DFT results

According to r²SCAN+rVV10, Ni3Au2In2 (No. 166) has a unit cell volume (hexagonal axes, 21 atoms) of 325.2 Å³.

At the HSE06+D3(BJ) level, Al4TeSe2S (No. 6) shows a volume of the conventional unit cell of 197.4 Å³ and a number of formula units Z of 1.

According to r²SCAN+rVV10, MgSc2ZrTe6 (No. 162) has a unit cell volume (Z = 2) of 591.2 Å³ and a volume per atom of 29.56 Å³.

At the r²SCAN level, Ti4GaSi (P4/mcc) shows a unit cell volume (12 atoms) of 191.2 Å³.

At the r²SCAN level, MoP2 (No. 12) shows a unit-cell volume of 175.8 Å³ and a number of atoms in the cell of 12.

At the r²SCAN level, Ti7In5 (No. 12) shows a unit cell volume (Z = 2) of 461.3 Å³.

According to r²SCAN, CaRhAs2 (Pnma) has a volume of the unit cell (Z = 4) of 324.3 Å³.

According to optB88-vdW, In3Ga2AsSb4 (No. 160) has a unit cell volume (hexagonal axes) of 992.0 Å³ and a number of formula units Z of 3.

According to r²SCAN, BaCu9Zn4 (No. 140) has a cell volume (56 atoms) of 819.8 Å³.

According to PET-MAD-S 1.6 (machine-learned potential), Pd2Cu2Sn (C2/m) has a cell volume V of 148.3 Å³ and a number of formula units Z of 2.

According to PET-OMat-S (machine-learned potential), Mn2P (No. 129) (remark: not the ground state) has a unit-cell volume of 72.76 Å³, a number of formula units Z of 2 and a volume per atom of 12.13 Å³.

At the r²SCAN level, NaMnMoO4F (No. 15) shows a cell volume V (32 atoms) of 447.0 Å³.

According to HSEsol, ordered Ge0.75Si0.25O2 (No. 65) has a cell volume V (24 atoms) of 208.8 Å³.

At the r²SCAN level, LuHfN2 (No. 123) shows a unit-cell volume (4 atoms) of 49.04 Å³ and a volume per atom of 12.26 Å³.

According to vdW-DF2, Ti3Mo4 (No. 139) has a volume of the conventional unit cell of 237.5 Å³ and a number of formula units Z of 2.

At the GGA-PBE level, γ-TeO2 shows a unit cell volume of 201.8 Å³ and a number of atoms in the cell of 12.

According to r²SCAN, In4Al2P2Sb3As (No. 6) has a unit cell volume of 344.0 Å³ and a number of formula units Z of 1.

According to r²SCAN+rVV10, LaMgGaTe4 (No. 82) has a unit-cell volume of 446.3 Å³ and a number of formula units Z of 2.

According to EAM (force field), Ta4MoPd (No. 123) has a volume of the conventional unit cell (Z = 1) of 104.7 Å³ and a volume per atom of 17.45 Å³.

According to GGA-PBE, B2 MgLi (No. 221) has a volume of the unit cell of 40.28 Å³ and a number of formula units Z of 1.

At the r²SCAN+D4 level, LuH2(BH4) (Pban) shows a conventional cell volume (Z = 2) of 127.8 Å³ and a volume per atom of 7.990 Å³.

At the r²SCAN+rVV10 level, Na3SbSe3 (No. 198) shows a unit cell volume of 710.6 Å³ and a number of formula units Z of 4.

At the r²SCAN+rVV10 level, C24H44N2O4 (No. 2) shows a cell volume (74 atoms) of 588.3 Å³.

At the r²SCAN level, Sr5Zn6As8 (No. 12) shows a unit cell volume of 895.7 Å³, a number of formula units Z of 2 and a volume per atom of 23.57 Å³.